Within r2SCAN+rVV10, C15H20BrNO3 [P2_1, No. 4] is found to have a 2p-projected electron count per C site in the occupied bands of 2.8, an occupied C 2p band center relative to the valence band maximum of -4.97 eV, a 1s-projected electron count per H site in the occupied bands of 0.7, an occupied H 1s band center relative to the valence band maximum of -5.10 eV, a 2p-projected electron count per O site in the occupied bands of 4.5 and an occupied O 2p band center relative to the valence band maximum of -3.22 eV.
C15H12FN3O2 [P-1, No. 2] was studied in r2SCAN+rVV10, where its 2p-projected electron count per C site in the occupied bands equals 2.6, its occupied C 2p band center relative to the valence band maximum equals -5.19 eV, its 1s-projected electron count per H site in the occupied bands equals 0.6, its occupied H 1s band center relative to the valence band maximum equals -5.76 eV, its 2p-projected electron count per O site in the occupied bands equals 4.4 and its occupied O 2p band center relative to the valence band maximum equals -3.97 eV.
Zn3Ni2La [P6/mmm, No. 191] was studied in r2SCAN, where its 5d-projected electron count per La site in the occupied bands equals 2.8, its E_F-referenced center of mass of the occupied La 5d partial DOS equals -2.38 eV, its 4f-projected electron count per La site in the occupied bands equals 0.2, its E_F-referenced center of mass of the occupied La 4f partial DOS equals -1.75 eV, its 3d-projected electron count per Ni site in the occupied bands equals 9.0 and its E_F-referenced center of mass of the occupied Ni 3d partial DOS equals -1.67 eV.
K2CuBr3 [Pnma] was studied in r2SCAN+rVV10, where its 3p-projected electron count per K site in the occupied bands equals 6.0, its occupied K 3p band center relative to the valence band maximum equals -13.57 eV, its 3d-projected electron count per Cu site in the occupied bands equals 9.9, its occupied Cu 3d band center relative to the valence band maximum equals -0.65 eV, its 4p-projected electron count per Br site in the occupied bands equals 5.7 and its occupied Br 4p band center relative to the valence band maximum equals -3.13 eV.
TeSO4 [Ima2] was studied in r2SCAN, where its 2p-projected electron count per O site in the occupied bands equals 4.8 and its occupied O 2p band center relative to the valence band maximum equals -3.67 eV.
PbKAs [P6_3mc, No. 186] was studied in r2SCAN+rVV10, where its 3p-projected electron count per K site in the occupied bands equals 6.0, its occupied K 3p band center relative to the valence band maximum equals -14.83 eV, its 6s-projected electron count per Pb site in the occupied bands equals 1.7, its occupied Pb 6s band center relative to the valence band maximum equals -8.23 eV, its 6p-projected electron count per Pb site in the occupied bands equals 2.3 and its 4s-projected electron count per As site in the occupied bands equals 1.7.
Within r2SCAN, CuNi2Y3 [P4/mmm, No. 123] is found to have a 4d-projected electron count per Y site in the occupied bands of 2.3, an E_F-referenced center of mass of the occupied Y 4d partial DOS of -2.11 eV, a 3d-projected electron count per Ni site in the occupied bands of 8.9, an E_F-referenced center of mass of the occupied Ni 3d partial DOS of -1.84 eV, a 3d-projected electron count per Cu site in the occupied bands of 9.7 and an E_F-referenced center of mass of the occupied Cu 3d partial DOS of -3.15 eV.
CoYF6 [C2, No. 5] was studied in r2SCAN+U, where its 4d-projected electron count per Y site in the occupied bands equals 0.9, its occupied Y 4d band center relative to the valence band maximum equals -2.55 eV, its 3d-projected electron count per Co site in the occupied bands equals 6.6, its occupied Co 3d band center relative to the valence band maximum equals -4.29 eV, its 2p-projected electron count per F site in the occupied bands equals 5.6 and its occupied F 2p band center relative to the valence band maximum equals -1.98 eV.
AgCa5Cl12 [C2/m, No. 12] was studied in r2SCAN+rVV10, where its 4d-projected electron count per Ag site in the occupied bands equals 9.5, its occupied Ag 4d band center relative to the valence band maximum equals -2.93 eV, its 3p-projected electron count per Cl site in the occupied bands equals 5.7 and its occupied Cl 3p band center relative to the valence band maximum equals -1.86 eV.
Within r2SCAN+rVV10, InBiBa2Se5 [Cmc2_1, No. 36] is found to have a 5p-projected electron count per Ba site in the occupied bands of 6.0, an occupied Ba 5p band center relative to the valence band maximum of -12.33 eV, a 6s-projected electron count per Bi site in the occupied bands of 2.0, an occupied Bi 6s band center relative to the valence band maximum of -9.90 eV, a 6p-projected electron count per Bi site in the occupied bands of 2.3 and a 5s-projected electron count per In site in the occupied bands of 1.0.
Mn3Sn2VP6O24 [R3, No. 146] was studied in r2SCAN+U, where its 3d-projected electron count per V site in the occupied bands equals 2.9, its occupied V 3d band center relative to the valence band maximum equals -4.08 eV, its 3p-projected electron count per P site in the occupied bands equals 1.0, its occupied P 3p band center relative to the valence band maximum equals -6.29 eV, its 2p-projected electron count per O site in the occupied bands equals 5.0 and its occupied O 2p band center relative to the valence band maximum equals -4.14 eV.
TiMgBi2O6 [P4mm, No. 99] was studied in r2SCAN, where its 6s-projected electron count per Bi site in the occupied bands equals 1.8, its occupied Bi 6s band center relative to the valence band maximum equals -9.04 eV, its 6p-projected electron count per Bi site in the occupied bands equals 1.3, its occupied Bi 6p band center relative to the valence band maximum equals -4.14 eV, its 3d-projected electron count per Ti site in the occupied bands equals 2.0 and its occupied Ti 3d band center relative to the valence band maximum equals -4.02 eV.
C16H20CoMo6N6O22 [P-1, No. 2] was studied in r2SCAN+rVV10, where its 2p-projected electron count per O site in the occupied bands equals 4.8, its occupied O 2p band center relative to the valence band maximum equals -3.94 eV, its 2p-projected electron count per N site in the occupied bands equals 3.2, its occupied N 2p band center relative to the valence band maximum equals -6.42 eV, its 1s-projected electron count per H site in the occupied bands equals 0.5 and its occupied H 1s band center relative to the valence band maximum equals -7.40 eV.
Within r2SCAN, AuIrRu2La6 [R3, No. 146] is found to have a 5d-projected electron count per La site in the occupied bands of 2.1, an E_F-referenced center of mass of the occupied La 5d partial DOS of -1.94 eV, a 4f-projected electron count per La site in the occupied bands of 0.2, an E_F-referenced center of mass of the occupied La 4f partial DOS of -1.76 eV, a 4d-projected electron count per Ru site in the occupied bands of 7.5 and an E_F-referenced center of mass of the occupied Ru 4d partial DOS of -1.81 eV.
Rh4VGe2 [R-3m, No. 166] was studied in r2SCAN, where its 4p-projected electron count per Ge site in the occupied bands equals 2.8 and its E_F-referenced center of mass of the occupied Ge 4p partial DOS equals -4.62 eV.
PtSrGe3 [I4mm, No. 107] was studied in r2SCAN, where its 5d-projected electron count per Pt site in the occupied bands equals 9.0, its E_F-referenced center of mass of the occupied Pt 5d partial DOS equals -4.09 eV, its 4s-projected electron count per Ge site in the occupied bands equals 1.5, its E_F-referenced center of mass of the occupied Ge 4s partial DOS equals -8.52 eV, its 4p-projected electron count per Ge site in the occupied bands equals 2.9 and its E_F-referenced center of mass of the occupied Ge 4p partial DOS equals -3.54 eV.
Within r2SCAN, PtFe4 [I4/m, No. 87] is found to have a 3d-projected electron count per Fe site in the occupied bands of 6.7, an E_F-referenced center of mass of the occupied Fe 3d partial DOS of -2.81 eV, a 5d-projected electron count per Pt site in the occupied bands of 9.0 and an E_F-referenced center of mass of the occupied Pt 5d partial DOS of -4.34 eV.
K2CdSe2O6 [R-3m, No. 166] was studied in r2SCAN, where its 3p-projected electron count per K site in the occupied bands equals 6.0, its occupied K 3p band center relative to the valence band maximum equals -11.74 eV, its 4d-projected electron count per Cd site in the occupied bands equals 9.9, its occupied Cd 4d band center relative to the valence band maximum equals -6.20 eV, its 4p-projected electron count per Se site in the occupied bands equals 2.2 and its occupied Se 4p band center relative to the valence band maximum equals -4.54 eV.
BeGa2S4 [I-42m] was studied in r2SCAN, where its 4s-projected electron count per Ga site in the occupied bands equals 0.9, its occupied Ga 4s band center relative to the valence band maximum equals -7.13 eV, its 4p-projected electron count per Ga site in the occupied bands equals 1.6, its 3p-projected electron count per S site in the occupied bands equals 4.5 and its occupied S 3p band center relative to the valence band maximum equals -2.38 eV.
Within r2SCAN+U, MnH2CPO6 [C2/m, No. 12] is found to have a 3p-projected electron count per P site in the occupied bands of 1.1, an occupied P 3p band center relative to the valence band maximum of -6.54 eV, a 2p-projected electron count per O site in the occupied bands of 5.0 and an occupied O 2p band center relative to the valence band maximum of -4.17 eV.
ordered InAs0.75P0.25 [P-43m, No. 215] was studied in r2SCAN+rVV10, where its 5s-projected electron count per In site in the occupied bands equals 1.0, its occupied In 5s band center relative to the valence band maximum equals -5.92 eV, its 5p-projected electron count per In site in the occupied bands equals 1.7, its 4s-projected electron count per As site in the occupied bands equals 1.5, its occupied As 4s band center relative to the valence band maximum equals -10.60 eV and its 4p-projected electron count per As site in the occupied bands equals 3.8.
Within r2SCAN, gamma-V2Pb3O8 is found to have a 2p-projected electron count per O site in the occupied bands of 4.8 and an occupied O 2p band center relative to the valence band maximum of -2.19 eV.
Within r2SCAN, MnNiAs [Pnma] is found to have a 3d-projected electron count per Mn site in the occupied bands of 5.5, an E_F-referenced center of mass of the occupied Mn 3d partial DOS of -3.51 eV, a 3d-projected electron count per Ni site in the occupied bands of 8.9, an E_F-referenced center of mass of the occupied Ni 3d partial DOS of -2.43 eV, a 4s-projected electron count per As site in the occupied bands of 1.7 and an E_F-referenced center of mass of the occupied As 4s partial DOS of -12.68 eV.
Te2O3F3 [R-3, No. 148] was studied in r2SCAN+rVV10, where its 5s-projected electron count per Te site in the occupied bands equals 1.3, its occupied Te 5s band center relative to the valence band maximum equals -7.89 eV, its 5p-projected electron count per Te site in the occupied bands equals 1.6, its occupied Te 5p band center relative to the valence band maximum equals -4.44 eV, its 2p-projected electron count per O site in the occupied bands equals 5.0 and its occupied O 2p band center relative to the valence band maximum equals -2.55 eV.
AgBa2Si3 [Fddd, No. 70] was studied in r2SCAN, where its 5p-projected electron count per Ba site in the occupied bands equals 6.0, its occupied Ba 5p band center relative to the valence band maximum equals -13.63 eV, its 4d-projected electron count per Ag site in the occupied bands equals 9.8, its occupied Ag 4d band center relative to the valence band maximum equals -5.19 eV, its 3p-projected electron count per Si site in the occupied bands equals 3.5 and its occupied Si 3p band center relative to the valence band maximum equals -2.57 eV.
CuAg3S2 [P1, No. 1] was studied in r2SCAN, where its 4d-projected electron count per Ag site in the occupied bands equals 9.8, its occupied Ag 4d band center relative to the valence band maximum equals -3.85 eV, its 3d-projected electron count per Cu site in the occupied bands equals 9.7, its occupied Cu 3d band center relative to the valence band maximum equals -2.21 eV, its 3p-projected electron count per S site in the occupied bands equals 4.9 and its occupied S 3p band center relative to the valence band maximum equals -3.56 eV.
Within r2SCAN, PtCo3 [Pmmn, No. 59] is found to have a 3d-projected electron count per Co site in the occupied bands of 7.7, an E_F-referenced center of mass of the occupied Co 3d partial DOS of -2.70 eV, a 5d-projected electron count per Pt site in the occupied bands of 9.0 and an E_F-referenced center of mass of the occupied Pt 5d partial DOS of -4.06 eV.
Within r2SCAN, CsPrC2O6 [P-1, No. 2] is found to have a 2p-projected electron count per O site in the occupied bands of 4.7 and an occupied O 2p band center relative to the valence band maximum of -2.82 eV.
Ba2PdPuO6 [R-3] was studied in r2SCAN+U, where its 5f-projected electron count per Pu site in the occupied bands equals 4.8, its occupied Pu 5f band center relative to the valence band maximum equals -1.81 eV, its 2p-projected electron count per O site in the occupied bands equals 4.9 and its occupied O 2p band center relative to the valence band maximum equals -3.02 eV.
Li4GdBiO6 [C2] was studied in r2SCAN, where its 5d-projected electron count per Gd site in the occupied bands equals 1.2, its occupied Gd 5d band center relative to the valence band maximum equals -2.36 eV, its 4f-projected electron count per Gd site in the occupied bands equals 7.1, its occupied Gd 4f band center relative to the valence band maximum equals -1.86 eV, its 6s-projected electron count per Bi site in the occupied bands equals 1.0 and its occupied Bi 6s band center relative to the valence band maximum equals -8.32 eV.
SrBa5Te6 [C2/m, No. 12] was studied in r2SCAN+rVV10, where its 5p-projected electron count per Ba site in the occupied bands equals 6.0, its occupied Ba 5p band center relative to the valence band maximum equals -12.54 eV, its 5s-projected electron count per Te site in the occupied bands equals 1.9, its occupied Te 5s band center relative to the valence band maximum equals -9.35 eV, its 5p-projected electron count per Te site in the occupied bands equals 5.4 and its occupied Te 5p band center relative to the valence band maximum equals -1.01 eV.
RuBaAsF [P4/nmm, No. 129] was studied in r2SCAN, where its 5p-projected electron count per Ba site in the occupied bands equals 5.9, its E_F-referenced center of mass of the occupied Ba 5p partial DOS equals -13.54 eV, its 4d-projected electron count per Ru site in the occupied bands equals 7.5, its E_F-referenced center of mass of the occupied Ru 4d partial DOS equals -2.22 eV, its 4s-projected electron count per As site in the occupied bands equals 1.6 and its E_F-referenced center of mass of the occupied As 4s partial DOS equals -11.45 eV.